DFT results

crystal	symmetry	system	method	remark	formation energy with the Fermi level at midgap [eV]
In5AgSe8	P-42m	native silver interstitial, in the growth that favours it most	r2SCAN+rVV10 with HSE06 band edges	-	-0.22
RhF3	R-3c	Cl on F's site, in the growth that favours it most	r2SCAN with HSE06 band edges	-	0.70
Ga2Zn3CdAg2S8	P1	nitrogen substituting for sulfur, site 1a at 0.85 0.82 0.74, in the growth that favours it most	r2SCAN with HSE06 band edges	-	2.74
In2BaSe4	Fddd	indium-on-barium antisite, site 8a at 0.12 0.12 0.12, in the growth that favours it most	r2SCAN+rVV10 with HSE06 band edges	-	0.99
γ-GaSe	R3m	N on Se's site, site 3a at 0 0 0.29, in the growth that favours it most	r2SCAN+rVV10 with HSE06 band edges	-	1.47
LiAlTe2	I-42d	F on Te's site, in the growth that favours it most	r2SCAN+rVV10 with HSE06 band edges	-	2.07
ordered In0.2Al0.8Sb	Imm2	promethium substituting for indium, in the growth that favours it most	r2SCAN+rVV10 with HSE06 band edges	-	2.25
SnIn2O5	Cmcm	aluminum substituting for tin, in the growth that favours it most	r2SCAN with HSE06 band edges	further charges may be stable	1.93
Sn2CdMgAs4	I-4	carbon substituting for arsenic, in the growth that favours it most	r2SCAN+rVV10 with HSE06 band edges	-	2.89
Ga2Y4O9	P2_1/c	vacant gallium site, site 4e at 0.09 0.67 0.39, in the growth that favours it most	r2SCAN with HSE06 band edges	further charges may be stable	3.01
SnZnBaS4	Fdd2	nickel substituting for tin, site 16b at 0.07 0.38 0.29, in the growth that favours it most	r2SCAN+rVV10 with HSE06 band edges	further charges may be stable	1.60
In2AuCuS4	Fmm2	chromium substituting for copper, in the growth that favours it most	r2SCAN with HSE06 band edges	-	1.66
InSiSe3	C2/m	interstitial H, in the growth that favours it most	r2SCAN+rVV10 with HSE06 band edges	-	1.55
antimony(III) sulfide (Sb2S3)	P-1	aluminum substituting for antimony, site 2i at 0.42 0.7 0.66, in the growth that favours it most	r2SCAN+rVV10 with HSE06 band edges	further charges may be stable	1.73
SnHgCu2Te2Se2	C2	nickel substituting for tin, in the growth that favours it most	r2SCAN+rVV10 with HSE06 band edges	-	0.79
low cordierite Al4Mg2Si5O18	-	beryllium substituting for aluminum, site 8k at 0.25 0.25 0.25, in the growth that favours it most	r2SCAN with HSE06 band edges	further charges may be stable	0.33